DFT results

BeCd$_2$Te$_3$ (P3m1, No. 156) by PBEsol → volume of the unit cell (12 atoms) 359.9 Å³
ZrAgGa (Amm2, No. 38) by PBEsol → unit-cell volume (Z = 2) 106.6 Å³, volume per atom 17.77 Å³
Ge2TeS (Cm) by rev-vdW-DF2 → cell volume V (8 atoms) 193.4 Å³, volume per atom 24.17 Å³
IrAsS (Pbca, No. 61) by r2SCAN+rVV10 → unit cell volume (Z = 8) 395.5 Å³
rock-salt AgCl (Fm$\bar{3}$m, No. 225) by CHGNet 0.3.0 (machine-learned potential) → unit cell volume 176.6 Å³, number of atoms in the cell 8, volume per atom 22.07 Å³
Rh$_2$HfIn (P4/mmm, No. 123) by r2SCAN → unit cell volume 67.36 Å³, number of formula units Z 1
Zr$_5$PdSb$_3$ (P6$_3$/mcm, No. 193) by r2SCAN → volume of the unit cell (Z = 2) 381.4 Å³
Sr$_4$AgO$_6$ (P$\bar{1}$, No. 2) by r2SCAN → cell volume (Z = 2) 339.2 Å³
magnesite (MgCO3) (R-3c) by r2SCAN → cell volume (hexagonal axes, Z = 6) 278.4 Å³
RuAl$_2$ (I4/mmm, No. 139) by MACE-MPA-0 (machine-learned potential) → cell volume V 82.72 Å³, number of formula units Z 2
BeAl$_2$Te$_3$Se (P1, No. 1) by OFR2 → conventional cell volume (Z = 1) 187.6 Å³, volume per atom 26.80 Å³
TaSiC2 (R3m) by PBE → volume of the unit cell (hexagonal axes, Z = 3) 149.4 Å³, volume per atom 12.45 Å³
MgBePb$_2$P$_4$ (I$\bar{4}$, No. 82) by r2SCAN → unit cell volume (16 atoms) 376.7 Å³
SiAs2S5 (C2) by r2SCAN → unit cell volume 482.4 Å³, number of formula units Z 2, volume per atom 30.15 Å³
AgCuCl$_2$ (P3m1, No. 156) by PBE → cell volume V 93.32 Å³, number of formula units Z 1
MgHgS$_2$ (P3m1, No. 156) by r2SCAN → cell volume V (4 atoms) 97.36 Å³
Ba$_8$Zr$_3$Sb$_4$O$_{24}$ (Cmmm, No. 65) by r2SCAN → unit cell volume 1145 Å³, number of formula units Z 2
KMnBi (P4/nmm, No. 129) by r2SCAN+rVV10 → unit cell volume (Z = 2) 183.6 Å³
GeSi$_7$ (P$\bar{4}$3m, No. 215) by HSE06 → cell volume 163.5 Å³, number of formula units Z 1, volume per atom 20.44 Å³
Ti$_3$AlC (Pm$\bar{3}$m, No. 221) by r2SCAN → volume of the conventional unit cell (5 atoms) 72.51 Å³, volume per atom 14.50 Å³
SrMgCuZn (R3m) by AM05 → volume of the conventional unit cell (hexagonal axes, 12 atoms) 285.1 Å³
Li$_2$CuSb (P6$_3$/mmc, No. 194) by r2SCAN+rVV10 → unit-cell volume (Z = 2) 142.4 Å³, volume per atom 17.80 Å³
MgB$_2$SiO$_6$ (R$\bar{3}$, No. 148) by r2SCAN → volume of the unit cell (hexagonal axes, Z = 3) 245.1 Å³
TiMoNiAl$_5$ (P2, No. 3) by PET-OMat-S (machine-learned potential) → unit-cell volume (8 atoms) 118.2 Å³, volume per atom 14.77 Å³
NaAu$_3$Ga$_4$S$_8$ (Pbam, No. 55) by r2SCANh → unit cell volume 714.2 Å³, number of atoms in the cell 32
RbNa2Tl3I6 (C2/m) by HSE06 → unit-cell volume 1019 Å³, number of atoms in the cell 24, volume per atom 42.47 Å³
Cd$_3$Pb$_5$Sn$_2$Se$_4$Te$_6$ (C2, No. 5) by PET-OMAD-S (machine-learned potential) → conventional cell volume (40 atoms) 1163 Å³
SrTiSb (I4/mmm) by HSE06 → unit cell volume (12 atoms) 331.6 Å³
Na$_3$Li(SO$_4$)$_2$·6H$_2$O (R3c, No. 161) by HSE06+D3 → conventional cell volume (hexagonal axes) 1795 Å³, number of atoms in the cell 192
PbTaSbO$_6$ (P312, No. 149) by r2SCAN → volume of the conventional unit cell (Z = 1) 132.4 Å³
Rb$_2$CuVS$_4$ (Fddd, No. 70) by PBE → unit cell volume 1790 Å³, number of atoms in the cell 64
BaV2H2 (P-3m1) by PBE → unit cell volume 84.16 Å³, number of atoms in the cell 5, volume per atom 16.83 Å³